Laboratory data

When TiZn2 (MgZn2 type (C14), P63/mmc, Z = 4, X-ray diffraction) is measured, the cell volume V is 182 Å³.